Simulation summary

crystal & space group & theory & result \\
\hline
Ho$_2$O$_{13}$Te$_5$ & P$\bar{1}$ & r2SCAN+rVV10 & volume of the conventional unit cell 596.0 Å³; number of formula units Z 2 \\
Y3Lu3Al2O2 & Fmmm & r2SCAN & volume of the conventional unit cell 806.2 Å³; number of atoms in the cell 40; volume per atom 20.15 Å³ \\
Na5GaGe2 & Ibam & r2SCAN & volume of the conventional unit cell 705.0 Å³; number of formula units Z 4 \\
F$_6$SnZr & Fm$\bar{3}$m & r2SCAN & volume of the conventional unit cell 688.0 Å³; number of formula units Z 4 \\